DFT results

Compound & System & Method & Remark & Result \\
\hline
indium vanadate-V & tin replacing indium & r2SCAN with HSE06 band edges & further charges may be stable & ZPL for capture of a valence-band hole (initial charge state 0) 2.69 eV; Franck–Condon relaxation energy on hole trapping by the 0 charge state 0.42 eV; average phonon energy ⟨ħω⟩ for hole trapping at a defect of charge 0 79 meV; lower bound on the Huang–Rhys factor S for hole capture in charge state 0 5.3; classical energy barrier for hole capture by multiphonon emission at charge 0 3.11 eV; PL peak position for radiative hole capture by the 0 charge state 2.27 eV \\
melt-quenched amorphous Si0.91Mg0.09OxNy (N/(N+O) = 0.82) & - & r2SCAN+rVV10 & a learned potential made the glass & electronic contribution to the dielectric constant 3.85; static dielectric constant 8.45 \\